- Cu2GaAlSe4 [I-42m]: r²SCAN nearest-neighbour bond length d(Cu–Se) 2.40 angstrom, nearest-neighbour bond length d(Al–Se) 2.42 angstrom, nearest-neighbour bond length d(Ga–Se) 2.44 angstrom
- rhombohedral PtBi2S [R-3m]: r²SCAN nearest-neighbour bond length d(Pt–Bi) 2.82 angstrom, nearest-neighbour bond length d(Bi–S) 2.98 angstrom
- triclinic Gd3AuO6 [P-1]: r²SCAN nearest-neighbour bond length d(Au–O) 2.00 angstrom, nearest-neighbour bond length d(Gd–O) 2.24 angstrom
- La2Ni2Zn15 [R-3m]: r²SCAN Zn–Zn nearest-neighbor distance 2.48 angstrom, Ni–Ni nearest-neighbor distance 2.66 angstrom, nearest-neighbour bond length d(La–Ni) 3.06 angstrom
- rhombohedral CsBe2MoF8 [R-3]: r2SCAN+U nearest-neighbour bond length d(Be–F) 1.48 angstrom, nearest-neighbour bond length d(Mo–F) 2.07 angstrom, nearest-neighbour bond length d(Cs–F) 3.05 angstrom
- orthorhombic CaAuGe2 [Cmcm]: r²SCAN Ge–Ge nearest-neighbor distance 2.45 angstrom, nearest-neighbour bond length d(Au–Ge) 2.47 angstrom, nearest-neighbour bond length d(Ca–Au) 3.25 angstrom
- tetragonal La3MoN5 [I4/mcm]: r²SCAN nearest-neighbour bond length d(Mo–N) 1.85 angstrom, nearest-neighbour bond length d(La–N) 2.48 angstrom
- monoclinic C11H13N5O4 [P2_1]: r2SCAN+rVV10 nearest-neighbour bond length d(H–O) 1.00 angstrom, nearest-neighbour bond length d(H–N) 1.02 angstrom, nearest-neighbour bond length d(C–H) 1.08 angstrom, nearest-neighbour bond length d(C–N) 1.31 angstrom, nearest-neighbour bond length d(C–O) 1.40 angstrom